| formula | space group | functional | result |
|---|---|---|---|
| Ruddlesden–Popper Ba3Sn2O7 | - | rigid-ion Morse (force field) | volume of the unit cell (Z = 2) 369.9 Å³ |
| PaPt3 | Pm-3m, No. 221 | r²SCAN | volume of the unit cell 72.56 Å³; number of formula units Z 1 |